{"formula": "Hf3Pd2Pt", "sg": "P21/m", "xc": "r²SCAN", "theoretical SOC-corrected band gap [eV]": 0.00}
{"formula": "vertical GeSe/HgI₂ heterostructure of monolayers", "xc": "r2SCAN+rVV10 with HSE06 band edges", "remark": "this method failed a lab check: barrier for holes", "valence band offset of HgI₂ with respect to GeSe [eV]": -1.434}
{"formula": "LaNiGa₁₁", "sg": "C2/m", "xc": "r²SCAN", "5d-projected electron count per La site in the occupied bands": 2.1, "DOS-weighted average of E − E_F over occupied La 5d states [eV]": -2.72, "4f-projected electron count per La site in the occupied bands": 0.2, "DOS-weighted average of E − E_F over occupied La 4f states [eV]": -1.19, "3d-projected electron count per Ni site in the occupied bands": 8.9, "DOS-weighted average of E − E_F over occupied Ni 3d states [eV]": -2.18}
{"formula": "Rb₂MgHf₂Se₆", "sg": "C2/m", "xc": "HSE", "theoretical smallest direct gap [eV]": 2.65, "theoretical SOC-corrected band gap [eV]": 1.97, "theoretical SOC-corrected minimum direct gap [eV]": 2.53}
{"formula": "amorphous Al74Si26 oxide", "xc": "r2SCAN+rVV10", "remark": "a learned potential made the glass; this method failed its lab check; its conductivities tend to be low", "κ_AF at 600 K [W/(m K)]": 1.50}
{"formula": "Y₂Sc₃Ni₂", "sg": "C2/m", "xc": "r²SCAN", "NN Sc–Ni separation [Å]": 2.58, "NN Y–Ni separation [Å]": 2.81}
{"formula": "Mg4ZnCd3In4", "sg": "P-43m", "xc": "GGA-PBEsol", "lowest optical phonon frequency at Γ (imaginary shown as negative) [1/cm]": 57.25}
{"formula": "CsYbS₂", "sg": "R-3m", "case": "Te substituting for S (TeS), 1 out of 14", "xc": "r2SCAN+SOC", "remark": "4f levels left out", "theoretical widest band gap in the vicinity of the Fermi level [eV]": 2.226, "theoretical energy gap between occupied and unoccupied states [eV]": 2.226}